First-principles data

DFT (PBEsol) gives intermetallic Hf2ZrIn (P4/mmm, no. 123) a unit cell volume of 86.70 Å³, a number of formula units Z of 1 and a volume per atom of 21.68 Å³.

DFT (PBEsol) gives intermetallic Cr8Ni (I4/mmm, no. 139) a unit cell volume of 200.3 Å³ and a number of atoms in the cell of 18.

r2SCAN meta-GGA predicts that intermetallic Ti3Co7 (C2/m, no. 12) has a cell volume V of 229.1 Å³ and a number of formula units Z of 2.

HISS gives Zr3Cu4Ge2 (zirconium copper germanide) (P-62m, no. 189) a volume of the unit cell of 142.7 Å³, a number of formula units Z of 1 and a volume per atom of 15.85 Å³.

HSE06 hybrid DFT gives ordered Sn0.125Ge0.125Si0.75 (Pmm2, no. 25) a volume of the conventional unit cell (8 atoms) of 176.1 Å³.

r2SCAN meta-GGA predicts that ordered CuIn0.5Ga0.5Se2 (I-42m, no. 121) has a unit cell volume of 370.1 Å³, a number of atoms in the cell of 16 and a volume per atom of 23.13 Å³.

MACE-MPA-0 (machine-learned potential) gives Ga2AlN2As (Imm2, no. 44) (remark: doubtful: it relaxed to a cell whose proportions differ from the given one's by over 8%) a volume of the unit cell (12 atoms) of 176.3 Å³.

r2SCAN meta-GGA gives ordered Cd0.25Hg0.75Se (P-43m, no. 215) a volume of the unit cell (8 atoms) of 236.0 Å³ and a volume per atom of 29.50 Å³.

rVV10 gives BeTe (P-3m1) a unit cell volume of 95.42 Å³, a number of formula units Z of 2 and a volume per atom of 23.85 Å³.

rev-vdW-DF2 predicts that YGa7Se20 (yttrium gallium selenide) (Cm, no. 8) has a cell volume V (56 atoms) of 1435 Å³.

HSE06 hybrid DFT gives Rh4NiSi2 (R-3m) a volume of the unit cell (hexagonal axes, Z = 3) of 274.7 Å³ and a volume per atom of 13.08 Å³.

DFT (PBEsol) gives TiVO4 (titanium vanadium oxide) (Pmc2_1, no. 26) a volume of the unit cell (Z = 2) of 192.0 Å³.

r2SCAN meta-GGA predicts that NaMnTe2 (sodium manganese telluride) (Pc, no. 7) has a unit cell volume (8 atoms) of 247.0 Å³ and a volume per atom of 30.88 Å³.

r2SCAN meta-GGA gives β-NaVO3 a volume of the unit cell (Z = 4) of 273.8 Å³.

HSE06 hybrid DFT predicts that D019 YAl3 (P6_3/mmc, no. 194) has a unit cell volume (Z = 2) of 157.3 Å³ and a volume per atom of 19.66 Å³.

optB86b-vdW gives ThCr2Si2-type BaRu2As2 a cell volume V (10 atoms) of 211.3 Å³.

r2SCAN meta-GGA predicts that Li23(O2)24 (C2/m, no. 12) has a unit cell volume of 1315 Å³ and a number of atoms in the cell of 142.

DFT (PBEsol) predicts that In2O3 (indium oxide) (C2/m, no. 12) has a unit cell volume (Z = 4) of 264.6 Å³.

DFT (PBEsol) predicts that Li7Mn4IrO12 (lithium manganese iridium oxide) (C2, no. 5) has a cell volume (Z = 2) of 414.0 Å³.

r²SCAN+SOC gives WNb2Al9 (Fmmm) a volume of the unit cell of 740.6 Å³, a number of formula units Z of 4 and a volume per atom of 15.43 Å³.

DFT (PBE) predicts that LiCoF4 (lithium cobalt fluoride) (P2_1/c, no. 14) (remark: not the ground state) has a conventional cell volume (12 atoms) of 135.7 Å³.

optB88-vdW gives ScMoN3 (scandium molybdenum nitride) (Ama2, no. 40) a unit-cell volume (Z = 4) of 264.1 Å³.

r²SCANh predicts that Ag3GeS4 (I-42m, no. 121) has a unit-cell volume (16 atoms) of 357.4 Å³.

r2SCAN meta-GGA predicts that intermetallic YPd15Sn4 (P4/mmm, no. 123) has a unit-cell volume (Z = 1) of 325.8 Å³.

HSE12 gives Na2YBiO4 (sodium yttrium bismuth oxide) (P2/m, no. 10) a unit cell volume of 114.8 Å³, a number of formula units Z of 1 and a volume per atom of 14.35 Å³.

MACE-MPA-0 (machine-learned potential) gives PbCd3Se4 (lead cadmium selenide) (I-42m, no. 121) a unit cell volume of 526.8 Å³ and a number of formula units Z of 2.

r²SCAN+rVV10 predicts that intermetallic NbMo3Ga3 (P-6m2, no. 187) has a cell volume V of 105.5 Å³ and a number of formula units Z of 1.

r²SCAN+rVV10 predicts that Tl2ScNpS4 (thallium scandium neptunium sulfide) (P2/m, no. 10) has a unit-cell volume of 199.6 Å³ and a number of formula units Z of 1.

SevenNet-0 (machine-learned potential) predicts that intermetallic MoHfFeAl (P4mm, no. 99) has a cell volume of 64.16 Å³ and a number of formula units Z of 1.

HSE06+D3 gives Sc2VTe5 (scandium vanadium telluride) (C2/m, no. 12) a unit-cell volume (32 atoms) of 842.6 Å³ and a volume per atom of 26.33 Å³.

r2SCAN meta-GGA gives Y5Cu4Al (P4/mmm) a unit cell volume (Z = 1) of 213.3 Å³.

r²SCAN+rVV10 gives Ba4AgTlI2 (barium silver thallium iodide) (P2/m, no. 10) a unit cell volume (8 atoms) of 349.1 Å³ and a volume per atom of 43.64 Å³.